Calculated properties

Crystal  Symmetry  Theory  Result
AgLaCa2F8  I4/mmm  r²SCAN  cell volume V (Z = 2) 350.9 Å³
PtSrAs  P63/mmc  r2SCAN+rVV10  cell volume V 139.9 Å³; number of formula units Z 2
Sc4NiGe8  Pmm2  r²SCAN  cell volume V (Z = 1) 231.1 Å³
HfCsIO6  Imma  r2SCAN+rVV10  cell volume V 567.4 Å³; number of atoms in the cell 36; volume per atom 15.76 Å³
Pd5Lu2B4  Fmmm  PET-OMat-S (machine-learned potential)  cell volume V 600.1 Å³; number of atoms in the cell 44
Al4S4TeSe  Cm  HSE06+D3(BJ)  cell volume V 420.1 Å³; number of formula units Z 2; volume per atom 21.01 Å³
Ga8Sb7As  F-43m  SevenNet-l3i5 (machine-learned potential)  cell volume V 1828 Å³; number of formula units Z 4; volume per atom 28.57 Å³
Co4NbTi  F-43m  revPBE  cell volume V 304.7 Å³; number of atoms in the cell 24; volume per atom 12.70 Å³